Computed values

YCrW₂O₈ (P2/c) | r2SCAN+U | energy above the hull (EAH) 82 meV/atom | density 7.50 g/cc